## GaAuLa2Se5 [Cmc21]
r2SCAN+rVV10 results
calculated nonpolar reference bandgap: 0.55 eV

## Cr2CaF10 [C2]
r2SCAN+U results
calculated nonpolar reference bandgap: 1.45 eV

## KMgPO4·H2O [Pmn21]
r²SCAN results
calculated nonpolar reference bandgap: 5.14 eV

## SrLaInO4 [Pca21]
r²SCAN results
calculated nonpolar reference bandgap: 3.44 eV